revPBE predicts that C15 HfV2 has a conventional cell volume of 402.9 Å³ and a number of formula units Z of 8.
PET-MAD-S 1.6 (machine-learned potential) gives SrCaF4 (No. 166) a conventional cell volume (hexagonal axes) of 267.5 Å³ and a number of formula units Z of 3.